Calculated properties

When SnAg2SrS4 [I222] (-0.8% [010] uniaxial strain) is calculated with BLYP, the energy relative to the unstrained cell is 0.056 meV/atom and the uniaxial stress, positive in tension is -0.083 GPa.
We ran r²SCAN on ordered Ga0.75Al0.25P0.25As0.75 [Pmm2] (-3% [100] uniaxial strain) and found that its energy relative to the unstrained cell is 8.807 meV/atom and its uniaxial stress, positive in tension is -4.224 GPa.